PoAl2S4 [I4/m, tetragonal] | optB88-vdW | cell volume (14 atoms) 332.8 Å³
OsZrCa3O7 [I4mm, tetragonal] | SevenNet-0 (machine-learned potential) | volume of the conventional unit cell 334.9 Å³ | number of atoms in the cell 24 | volume per atom 13.96 Å³
C18H20N2O14S2 [P-1, triclinic] | r2SCAN+rVV10 | volume of the conventional unit cell (56 atoms) 529.2 Å³
NbVSiGe [Pmm2, orthorhombic] | r2SCAN-L | unit cell volume 61.13 Å³ | number of formula units Z 1
SnGe2SiO8 [Cmmm, orthorhombic] | DFT-PBEsol | cell volume V (24 atoms) 232.1 Å³
AlSm2Ge6 [C2/m, monoclinic] | DFT-r2SCAN | unit cell volume 746.6 Å³ | number of atoms in the cell 36
InY2Te4 [Fd-3m, cubic] | r2SCAN+rVV10 | conventional cell volume 2020 Å³ | number of formula units Z 8
AlMg4NaP4 [C2/m, monoclinic] | DFT-r2SCAN | cell volume 1618 Å³ | number of formula units Z 8
Pt3Mo [Pmmn, orthorhombic] | MEAM (force field) | volume of the unit cell 119.1 Å³ | number of atoms in the cell 8
CdNa6F8 [Fm-3m, cubic] | DFT-r2SCAN | cell volume 806.4 Å³ | number of atoms in the cell 60
PbAg3 [Fm-3m, cubic] | EAM (force field) | unit cell volume (16 atoms) 324.2 Å³
In2Sc4SbAs [P4/mmm, tetragonal] | revPBE | cell volume (8 atoms) 184.0 Å³
Au4Rb4Se2TeS [Imm2, orthorhombic] | DFT-r2SCAN | volume of the conventional unit cell 808.3 Å³ | number of formula units Z 2 | volume per atom 33.68 Å³
FePt3 [I4/mmm] | BEEF-vdW (remark: not the ground state) | unit cell volume (Z = 2) 121.7 Å³ | volume per atom 15.22 Å³
L12 Rh3Zr [Pm-3m, cubic] | rVV10 | unit cell volume (4 atoms) 63.56 Å³
zinc-blende BP [F-43m, cubic] | DFT-r2SCAN | cell volume 93.36 Å³ | number of formula units Z 4
NaAg2Cl3 [I4/mmm] | DFT (LDA) | unit cell volume (12 atoms) 234.5 Å³ | volume per atom 19.54 Å³
C8H8Br2CoN4 [I4122] | r2SCAN+rVV10 | unit-cell volume 1097 Å³ | number of formula units Z 4
Bi14O20(SO4) [Cm] | DFT-HSE06 | cell volume V 1336 Å³ | number of formula units Z 2
Ni2Lu7Te2 [Imm2, orthorhombic] | DFT-r2SCAN | volume of the conventional unit cell 535.5 Å³ | number of formula units Z 2
PtPd8 [I4/mmm] | DFT-PBEsol | cell volume 263.1 Å³ | number of atoms in the cell 18
IrCr7 [I4/mmm, tetragonal] | PET-OMat-S (machine-learned potential) | cell volume V (Z = 2) 192.3 Å³
KBBr4 [Cmcm, orthorhombic] | DFT-PBE | conventional cell volume (24 atoms) 882.2 Å³
CrPdTlF6 [Pmmm, orthorhombic] | r2SCAN+U | unit cell volume (Z = 1) 138.9 Å³
Mn2ScBa3O9 [P-3m1, trigonal] | DFT-PBEsol | unit-cell volume 183.5 Å³ | number of atoms in the cell 15
Ti3Zr2N5 [C2/m, monoclinic] | MACE-MPA-0 (machine-learned potential) | unit-cell volume 214.9 Å³ | number of formula units Z 2
Ge3SiTe4 [R3m, rhombohedral] | r2SCAN+rVV10 | cell volume V (hexagonal axes) 640.6 Å³ | number of formula units Z 3 | volume per atom 26.69 Å³
Mn3Ni2Na4O10 [C2, monoclinic] | DFT-PBE | unit cell volume 405.8 Å³ | number of atoms in the cell 38
YPm3Cs4S8 [R-3m, rhombohedral] | r2SCAN+rVV10 | conventional cell volume (hexagonal axes, 48 atoms) 1438 Å³
GaAlS3 [R-3m] | r2SCAN+D4 | volume of the conventional unit cell (hexagonal axes, Z = 6) 598.5 Å³
Nb2PtSe6 [C2/m, monoclinic] | rev-vdW-DF2 | cell volume V (Z = 2) 395.1 Å³
In2TeSe [R3m, rhombohedral] | PET-OMAD-S+D3(BJ) (machine-learned potential) | unit cell volume (hexagonal axes) 360.5 Å³ | number of formula units Z 3